Compound  Space group  Case  Theory  Result
MgBeO2  Pna21  (110) slab  r²SCAN  surface energy γ 1.33 J/m²
Ag10Te  Cmcm  -  r2SCAN+rVV10  magnetic moment per atom 0.00 μ_B/atom
Na8Tl7Ni8CoF48  P312  -  HSE  volumetric mass density 4.98 g/cm^3; energy relative to the most stable decomposition products 14 meV atom⁻¹
PbAl2P2Te2S8  P1  -  r2SCAN+rVV10  volumetric mass density 3.30 g/cm^3; cohesion energy 3.67 eV atom⁻¹